Calculated properties

- Ba2MgCdPt4In2 (C222): DFT (PBEsol) B0 82 GPa
- CsAgO (I4/mmm), fluorine at the oxygen position (FO): HSE06 hybrid DFT ε(0/1+) − Ev 1.92 eV, donor ionization energy (0/1+) 0.83 eV, acceptor ionization energy (1-/0) 2.02 eV, Ec − ε(1-/0) 0.72 eV
- Ca3RhIn3Ge2 (P-62m): r2SCAN meta-GGA electric field gradient Vzz at In -9.06 ×10²¹ V/m², quadrupole asymmetry parameter for indium 0.40, magnitude of e²qQ/h at the In site 169 MHz, highest zero-field quadrupole resonance frequency of the In nuclei 27.8 MHz, electric field gradient Vzz at Ge -14.7 ×10²¹ V/m², quadrupole asymmetry parameter for germanium 0.00
- La4Pb2Bi (I-42d), (211) surface: r2SCAN+rVV10 E_surf 0.99 J m⁻²
- Cu2ZnSi0.25Ge0.75Te4 (I-42m), random alloy: HSE06 hybrid DFT calculated energy band gap 0.51 eV
- Tm2H2BrCl3 (P3m1): r2SCAN+rVV10 shifted to the HSE06 gap (remark: 4f levels left out) direct absorption edge (α = 1 μm⁻¹) 5.32 eV, calculated blueshift of the absorption onset from the bandgap 0.14 eV, direct absorption edge (α = 10 μm⁻¹) 5.43 eV, direct absorption coefficient at 589 nm 0.00 per μm, ideal solar conversion efficiency of a 0.5 micron thick PV cell without phonon-assisted absorption 0.0 %
- zircon-type BNbO4: HSE06+BSE binding energy of the lowest zero-momentum exciton 0.407 eV, E_opt (first bright exciton) 3.893 eV, n(589 nm) with excitonic effects 2.448
- RbPt(PO4)2 (P-3): r2SCAN meta-GGA E_coh (SOC) 4.75 eV per atom
- InMnI3, (110)-cut slab, about 8 Å thick (on the ordered crystal's own axes), with Br for the outermost I: HSE12 ionization potential (IP) 6.49 eV
- Na2ScInBr6 (R3): r2SCAN meta-GGA calculated direct band gap 2.643 eV
- WCo3 (I4/mmm): r2SCAN meta-GGA (remark: metallic, and in good metals electrons carry most of the heat) B/G ratio 2.03, speed of longitudinal sound waves 5.94 km s⁻¹, shear wave velocity 3.24 km s⁻¹, Debye-averaged speed of sound 3.61 km s⁻¹, characteristic Debye temperature Θ 476 K, minimum lattice thermal conductivity 1.4 W/(m K)
- α-Ga2O3, at 600 K: r2SCAN meta-GGA lattice contribution to the thermal conductivity parallel to a 6.7 W/(m K), κ_lat (b axis) 6.7 W/(m K), lattice thermal conductivity along the c axis 7.8 W/(m K)
- HgMg3S3Se (R3m): DFT (PBEsol) lowest optical-branch frequency at the BZ center (negative for an imaginary mode) 27.53 cm⁻¹
- Ta2WCr (P4/mmm): r2SCAN meta-GGA E_f 0.02 eV per atom
- Mg2ZnN2 (I4/mmm): r2SCAN meta-GGA electron Fröhlich coupling constant 0.757, electron polaron binding energy Ep 53 meV, polaron mass for electrons 0.49 m0, hole–LO-phonon Fröhlich coupling αh 1.42, Eb (hole polaron) 101 meV
- ZrSi2 (Cmcm): MS2 E_f -0.56 eV per atom [experiment: formation enthalpy = -162 kJ/mol]